Zr (Cmcm) | DFT (r2SCAN) | unit cell volume: 185.9 Å³ | number of atoms in the cell: 8 | volume per atom: 23.24 Å³
W2F5 (P4/mmm) | DFT-PBE | volume of the conventional unit cell (7 atoms): 129.2 Å³
Hf2CH (R-3m) | DFT-PBEsol | cell volume V (hexagonal axes, 12 atoms): 144.3 Å³
Hf15Ru (Pm-3m) | SG4 | cell volume V: 334.9 Å³ | number of formula units Z: 1